Computed values

Q: What does PBEsol give for Co8Si3Ge [Pm] (remark: another spin order may be lower)?
A: The total magnetic moment is 1.89 μB per formula unit.

Q: What does r2SCAN give for Li₂MgSi₂Te₂Se₄ [P1]?
A: The total spin moment is 0.00 μB/formula unit.

Task: estimate the PBE result for Y₂Rh₆B [Fm3̄m].
Answer: net magnetic moment 0.00 μB per formula unit

Q: What does BLYP give for Cr₂PCl [P4̄m2] (remark: another spin order may be lower)?
A: The total magnetic moment is 8.0 μB/formula unit.

Q: What does r2SCAN give for Cr2Zr2SiO12 [Pbcn]?
A: The net moment per formula unit is 0.00 μB.

Task: estimate the r2SCAN+U result for AgFeO₂ [I4̄m2].
Answer: magnetic moment 0.00 μB per formula unit

Task: estimate the r2SCAN result for Hg₃Ga₆S₁₁ [P1].
Answer: magnetic moment 0.00 μB/formula unit

Q: What does r2SCAN+D4 give for LiAsSeS [Cc]?
A: The magnetic moment per formula unit is 0.00 μB.

Q: What does r2SCAN+U give for V2Sb2O7 [P21/c] (remark: the magnetic order is undecided)?
A: The total moment μ_tot is 0.00 μB per formula unit.

Task: estimate the r2SCAN result for Sr3Fe2O5 [Immm].
Answer: magnetic moment per formula unit 0.00 μB

Task: estimate the r2SCAN+rVV10 result for CsS₂O₃ [C2].
Answer: total magnetization per formula unit 0.00 μB

Q: What does r2SCAN give for Rh(BF₄)F₂ [I4/mcm] (remark: the magnetic order is undecided)?
A: The magnetic moment per formula unit is 2.44 μB.

Task: estimate the B3LYP result for cubic UO₂ (remark: in its own antiferromagnetic order).
Answer: magnetic moment 0.00 μB/formula unit

Q: What does r2SCAN+rVV10 give for SiAsH [P3m1]?
A: The magnetic moment is 0.00 μB per formula unit.

Task: estimate the r2SCAN result for Cu8Si29Se11 [Pmm2].
Answer: total spin moment per formula unit 0.00 μB

Q: What does r2SCAN+rVV10 give for TlAg₂AsS₄ [I222]?
A: The net moment per formula unit is 0.00 μB.

Q: What does r2SCAN give for MnFe₅Al₆ [C2/m]?
A: The total magnetic moment is 0.00 μB/formula unit.

Task: estimate the r2SCANh result for SrCu₂GeSe₄ [I4̄2m].
Answer: magnetic moment per formula unit 0.00 μB

Q: What does r2SCAN give for Ti₂AlB₂ [Cmmm]?
A: The total magnetic moment per formula unit is 0.00 μB.

Task: estimate the PBE result for Ca3MnReSe7 [I4mm] (remark: another spin order may be lower).
Answer: total magnetization per formula unit 4.28 μB

Task: estimate the r2SCAN result for Ta₂N [P4₂/mnm].
Answer: magnetic moment per formula unit 0.00 μB

Q: What does r2SCAN give for V2AsSe [P-6m2]?
A: The total magnetic moment is 0.00 μB per formula unit.

Q: What does r2SCAN+rVV10 give for Zr₂Si₃Te [Cmcm]?
A: The total magnetic moment is 0.00 μB per formula unit.

Task: estimate the r2SCAN+rVV10 result for SrLaFe₂O₅ [P4/mmm] (remark: another spin order may be lower).
Answer: magnetic moment 8.62 μB/formula unit